Calculated properties

| compound | symmetry | theory | result |
|---|---|---|---|
| Pt₂Al₃ | P-3m1 | DFT-PBEsol | volume of the conventional unit cell (Z = 1) 79.34 Å³ |
| Cd₂HgBeTe₄ | Cm | DFT-PBEsol | volume of the conventional unit cell (Z = 2) 494.1 Å³ |